Formula  Space group  Method  Remark  Result
Na2InPS4  I-42m  SG4  -  cell volume (Z = 2) 381.9 Å³
12H-SiAlON (Al5SiO2N5)  No. 186  r²SCAN  -  unit cell volume (26 atoms) 252.5 Å³
hexagonal EuCl3  -  GGA-PBEsol  -  conventional cell volume 193.3 Å³; number of atoms in the cell 8
Be2V2O7  C2/c  r²SCAN  -  volume of the conventional unit cell (44 atoms) 506.4 Å³
Ti4C  No. 221  GGA-PBEsol  -  unit-cell volume 73.23 Å³; number of formula units Z 1
half-Heusler TiNiSn  -  B3LYP  -  volume of the unit cell (Z = 4) 211.1 Å³
VSi  No. 225  GGA-PBEsol  -  unit cell volume 113.2 Å³; number of atoms in the cell 8
Ti3RuGa2Ge3  No. 193  r²SCAN  -  cell volume (Z = 2) 280.6 Å³
Ni2SnGe  No. 59  r²SCAN  -  conventional cell volume 122.4 Å³; number of formula units Z 2
BaCuZnIn  No. 160  r²SCAN  -  unit cell volume (hexagonal axes) 315.0 Å³; number of formula units Z 3
Al3P2As  No. 156  GGA-PBEsol  -  unit-cell volume 127.3 Å³; number of atoms in the cell 6
Pb2FeTaO6  No. 123  r²SCAN  not the ground state; doubtful  unit-cell volume (Z = 1) 128.4 Å³
Al4TeSe2S  P3m1  PBE+D3(BJ)  -  unit cell volume 201.1 Å³; number of formula units Z 1
Ge2Si3C2  No. 160  HSE  -  volume of the conventional unit cell (hexagonal axes) 625.8 Å³; number of atoms in the cell 42; volume per atom 14.90 Å³
Na4MgSiGeSe6  No. 1  HSE  -  unit cell volume 313.3 Å³; number of formula units Z 1; volume per atom 24.10 Å³
K7Ag5Sb4O16  No. 3  SevenNet-l3i5 (machine-learned potential)  -  unit cell volume 522.0 Å³; number of formula units Z 1; volume per atom 16.31 Å³
Hg5SSeTe3  No. 160  SevenNet-l3i5 (machine-learned potential)  -  unit cell volume (hexagonal axes) 1013 Å³; number of atoms in the cell 30
Cu2O  No. 224  GGA-PBEsol  -  conventional cell volume (Z = 2) 75.83 Å³; volume per atom 12.64 Å³
GaBN2  No. 156  DFT-LDA  -  cell volume 33.73 Å³; number of formula units Z 1; volume per atom 8.433 Å³
HgIn2Te4  No. 121  HSE  -  cell volume V 501.9 Å³; number of formula units Z 2
BaAl2O4  P6322  r²SCAN  -  unit cell volume (14 atoms) 208.5 Å³; volume per atom 14.89 Å³
Ir5NiSi6  No. 12  GGA-PBEsol  -  unit cell volume 320.6 Å³; number of formula units Z 2; volume per atom 13.36 Å³
NiAs-type TiSe  P63/mmc  GGA-PBEsol  -  unit-cell volume 65.91 Å³; number of atoms in the cell 4; volume per atom 16.48 Å³
UNiBi2  No. 129  GGA-PBEsol  -  cell volume (8 atoms) 179.6 Å³; volume per atom 22.45 Å³
NiPdPuO6  No. 163  r2SCAN+U  -  cell volume (18 atoms) 206.8 Å³
Sn5Te6  No. 12  GGA-PBEsol  -  cell volume V (22 atoms) 695.4 Å³
In2GaBi3  No. 44  PET-MAD-S 1.6 (machine-learned potential)  -  volume of the unit cell 434.4 Å³; number of atoms in the cell 12
Mg(OH)2·H2O  C2  r2SCAN+D3  -  cell volume V 123.4 Å³; number of formula units Z 2; volume per atom 7.710 Å³
Sn2SSe  No. 31  rVV10  -  unit-cell volume 219.6 Å³; number of formula units Z 2
PbCuO2  No. 65  r²SCAN  -  cell volume (Z = 4) 222.4 Å³
GeSe  No. 194  rev-vdW-DF2  -  unit-cell volume (4 atoms) 91.78 Å³
Rb3SbBr6  No. 225  revTPSS  -  cell volume V 1771 Å³; number of formula units Z 4